First-principles data

With r2SCAN+rVV10, we obtain for La2Y2CSb2 [#139] a net spin moment (with spin-orbit coupling) of 1.05 μB per formula unit.

With DFT (r2SCAN), we obtain for Ti5Ga2Sn [I4/mcm] a net spin moment (with spin-orbit coupling) of 4.48 μB per formula unit.

Calculations on Y4SnSe2 [#63] with r2SCAN+rVV10 yield a net spin moment (with spin-orbit coupling) of 0.62 μB per formula unit.

Calculations on AcH2F6 [#12] with DFT (r2SCAN) yield a net spin moment (with spin-orbit coupling) of 1.00 μB per formula unit.